Simulation summary

EuNiGe3 (I4mm), 151Eu Mössbauer spectrum; DFT-r2SCAN; Eu isomer shift relative to EuF3: -9.8 mm/s; e²qQ for Eu: 1.42 mm/s; electric field gradient (EFG) Vzz at europium nuclei: 1.13 ×10²¹ V/m²; asymmetry parameter η of the Eu EFG tensor: 0.00